First-principles data

compound  symmetry  case  experiment  method  remark  result
BiZnZr<sub>6</sub>  Pm-3  -  -  DFT (r2SCAN)  -  states at the Fermi level per eV per atom of its element (Zr 4d) 1.05; states at the Fermi level per eV per atom of its element (Zn 3d) 0.026; states at the Fermi level per eV per atom of its element (Bi 6s) 0.029; states at the Fermi level per eV per atom of its element (Bi 6p) 0.30
C<sub>8</sub>H<sub>6</sub>ClNO  P2<sub>1</sub>/c  -  -  hybrid DFT (HSE06)  -  calculated least direct gap 4.19 eV; calculated band gap with spin-orbit coupling 4.19 eV
NbTe5  Cmcm  sheet, 2 layers  -  rVV10  -  cleavage energy 0.38 J/m2
wurtzite AlP  P6<sub>3</sub>mc  under an applied pressure of 0.5 GPa  AlP (zincblende, F-43m) at ambient pressure: refractive index 3 (at 500 nm)  HSE06+BSE  -  refractive index at 589 nm with excitons 3.114
MoHoB<sub>4</sub>  Pbam  -  -  DFT (r2SCAN)  -  bulk modulus 225 GPa
CaAu  Cmcm  (110) surface, ending in Ca over Au  -  DFT (r2SCAN)  -  outer atoms move out from slab middle (Ca) -0.16 Å
In<sub>4</sub>P<sub>6</sub>N<sub>12</sub>S  Cm  -  -  DFT (r2SCAN)  -  bulk over shear modulus 1.08; longitudinal sound speed 5.60 km/s; transverse sound speed 3.60 km/s; mean sound speed 3.95 km/s; Debye temperature 494 K; minimum lattice thermal conductivity 1.3 W/(m K)
CdGa4P4S  R3m  F on S's site  -  r2SCAN with HSE06 band edges  further charges may be stable  transition level above valence band (+1/-1) 1.20 eV; transition level below conduction band (+1/-1) 1.16 eV